First-principles data

When ZnHgAsBr (Pna21, #33) is calculated with r2SCAN+rVV10, the magnetic moment per formula unit is 0.00 μB.

When Ti2HfO (Cmmm, #65) is calculated with r2SCAN, the magnetic moment per formula unit is 0.00 μB.